LaY2ScP4 [#65]; DFT (PBEsol); volume of the conventional unit cell (16 atoms) 353.4 Å³; volume per atom 22.09 Å³
YScAl2N4 [#166]; DFT (PBE); volume of the conventional unit cell (hexagonal axes) 258.5 Å³; number of atoms in the cell 24; volume per atom 10.77 Å³